First-principles data

- Sc$_5$Bi intermetallic [Cmmm]: r2SCAN per-atom electron population of the occupied Sc(3d) states 1.9, Sc 3d-band center vs. E$_F$ (occupied states) -1.09 eV, per-atom electron population of the occupied Bi(6s) states 1.7, Bi 6s-band center vs. E$_F$ (occupied states) -11.71 eV, per-atom electron population of the occupied Bi(6p) states 4.0, Bi 6p-band center vs. E$_F$ (occupied states) -3.46 eV
- YbBe$_{13}$ intermetallic [Fm$\bar{3}$c]: r2SCAN (remark: metallic, and in good metals electrons carry most of the heat) Pugh's ratio B/G 0.83, longitudinal speed of sound 8.71 km s⁻¹, shear sound velocity 5.93 km s⁻¹, mean sound velocity v$_m$ 6.46 km s⁻¹, Debye temperature 913 K, glass limit of κ$_{lat}$ 2.6 W/(m·K)
- terbium rhodium bromide Tb$_7$RhBr$_{12}$ [R$\bar{3}$]: r²SCAN+rVV10 per-atom electron population of the occupied Tb(5d) states 1.8, barycentre of the filled part of the Tb 5d band referenced to the valence band edge E$_v$ -3.33 eV, per-atom electron population of the occupied Rh(4d) states 8.0, barycentre of the filled part of the Rh 4d band referenced to the valence band edge E$_v$ -3.15 eV, per-atom electron population of the occupied Br(4p) states 5.3, barycentre of the filled part of the Br 4p band referenced to the valence band edge E$_v$ -5.45 eV
- BaCu2O4 [I41/a], electrons: HSE06 with spin–orbit coupling (remark: The electrons are so heavy that they may hop rather than move in bands, which the calculation assumes) thermopower at 600 K for a doping level of 1e+18 cm⁻³ -861 uV/K, thermopower at 600 K for a doping level of 1e+19 cm⁻³ -663 uV/K, thermopower at 600 K for a doping level of 1e+20 cm⁻³ -464 uV/K, thermopower at 600 K for a doping level of 1e+21 cm⁻³ -264 uV/K
- Na$_2$CuPS$_4$ [I$\bar{4}$]: optB88-vdW directionally averaged hole effective mass (harmonic mean) 1.764 m_e
- Ca$_2$SiO$_3$Cl$_2$ [I4/m]: r2SCAN mean Ca Bader volume 12.6 Å3, mean Si Bader volume 2.8 Å3, mean O Bader volume 15.5 Å3, mean Cl Bader volume 29.7 Å3
- scandium zirconium rhodium silicide Sc$_2$ZrRh$_3$Si$_3$ [Amm2]: r2SCAN shear modulus 89.6 GPa, Young's modulus (Y) 229 GPa, ν 0.28, volumetric mass density 6.71 g/cm3, incompressibility K 174 GPa, universal elastic anisotropy index 0.25
- Pd2PbBi [Cmc21]: r2SCAN volumetric mass density 12.3 g/cm3
- Cr2SnGeO8 [C2/m]: r²SCAN+U shifted to the HSE06 gap long-wavelength limit of the optical refractive index n$_∞$ 2.59, ε$_{inf}$ 6.69, refractive index at a wavelength of 589 nm 2.80, long-wavelength birefringence 0.897, birefringence at 589 nm 0.810, photon energy hν at the 1 per micron onset of direct absorption 1.76 eV
- VCo$_3$In$_2$ intermetallic [P4/mmm]: r2SCAN saturation magnetization 0.028 T, spin polarization P at the Fermi energy 12 %
- C$_8$H$_{10}$Br$_2$N$_6$O$_2$Zn [P$\bar{1}$]: r²SCAN+rVV10 formation energy per atom -0.39 eV/atom
- Hf$_3$Zr$_2$S$_9$Te [Cm], atomically thin sheet, 2-layer-thick film: r²SCAN+rVV10 (remark: doubtful) valence band maximum below the vacuum level 5.50 eV
- SnC2O4 [C2/c]: r²SCAN+rVV10 shear modulus 9.6 GPa, Young's modulus (Y) 25.0 GPa, ν 0.30, volumetric mass density 3.68 g/cm3, incompressibility K 19.0 GPa, universal elastic anisotropy index 10
- SrSnO3 [Imma], Al on Sn's site: r²SCAN with HSE06 band edges (remark: further charges may be stable; The perfect crystal gains by a distortion that a defect or a carrier set off in another calculation, so it is probably unstable at 0 K, and these numbers are for the undistorted form) E(0/1-) - E$_{VBM}$ 1.05 eV, E$_{CBM}$ - E(0/1-) 2.42 eV
- Pmc21 AlGaN2(100) [wurtzite (11-20)] on Cmc21 Ca3Ti2O7(110): r²SCAN+rVV10 work of separation W$_{sep}$ 2.57 J/m², closest atomic contact across the interface 1.75 Å, interface dipole Δ 0.97 eV
- Os/SiGe (100): r2SCAN interfacial energy 1.51 J/m²